Within r2SCAN meta-GGA, a self-trapped hole in Ca5Ga6O14 (space group Cmc21) is found to have a trapping energy of 1.09 eV, an energy level above the valence band maximum of 2.52 eV and a lattice distortion energy of 1.43 eV. Within r2SCAN meta-GGA, a self-trapped electron in Ag2CdO4 (space group No. 88) (remark: no self-trapped carrier was found) is found to have a trapping energy of 0.00 eV. A self-trapped hole in α-AgS2Sb (space group No. 15) was studied in r2SCAN meta-GGA (remark: no self-trapped carrier was found), where its trapping energy equals 0.00 eV. A self-trapped hole in Au2K2S4Sn (space group No. 2) was studied in r2SCAN+rVV10 (remark: no self-trapped carrier was found), where its trapping energy equals 0.00 eV. Within r2SCAN meta-GGA, a self-trapped electron in BaC2MgO6 (space group No. 148) is found to have a trapping energy of 1.62 eV, an energy level below the conduction band minimum of 4.30 eV, a lattice distortion energy of 2.68 eV and a migration barrier of 1.05 eV. Within r2SCAN meta-GGA, a self-trapped electron in double perovskite Ba2CaO6Te is found to have a trapping energy of 0.78 eV, an energy level below the conduction band minimum of 2.32 eV and a lattice distortion energy of 1.54 eV. Within r2SCAN meta-GGA, a self-trapped hole in CaP (space group P-62m) (remark: no self-trapped carrier was found) is found to have a trapping energy of 0.00 eV. Within r2SCAN meta-GGA, a self-trapped hole in BaF5Ga (space group No. 19) is found to have a trapping energy of 1.90 eV, an energy level above the valence band maximum of 4.77 eV and a lattice distortion energy of 2.87 eV. A self-trapped electron in monoclinic Ga2S3 (space group No. 9) was studied in r2SCAN meta-GGA (remark: no self-trapped carrier was found), where its trapping energy equals 0.00 eV. Within r2SCAN meta-GGA, a self-trapped hole in CsLiO4S (space group No. 62) (remark: The perfect crystal gains by a distortion that a defect or a carrier set off in another calculation, so it is probably unstable at 0 K, and these numbers are for the undistorted form) is found to have a trapping energy of 1.08 eV, an energy level above the valence band maximum of 2.66 eV and a lattice distortion energy of 1.58 eV. A self-trapped hole in Cu2MgS3SeSi (space group No. 8) was studied in r2SCAN meta-GGA (remark: no self-trapped carrier was found), where its trapping energy equals 0.00 eV. A self-trapped electron in AsCuGa2Te2 (space group No. 119) was studied in r2SCAN+rVV10 (remark: no self-trapped carrier was found), where its trapping energy equals 0.00 eV. A self-trapped electron in ordered CuIn0.5Ga0.5S2 (space group No. 82) was studied in r2SCAN meta-GGA (remark: no self-trapped carrier was found), where its trapping energy equals 0.00 eV. A self-trapped hole in SSe2 (space group No. 5) was studied in r2SCAN+rVV10 (remark: no self-trapped carrier was found), where its trapping energy equals 0.00 eV. Within r2SCAN meta-GGA, a self-trapped hole in BCu2InSe4 (space group No. 82) (remark: no self-trapped carrier was found) is found to have a trapping energy of 0.00 eV.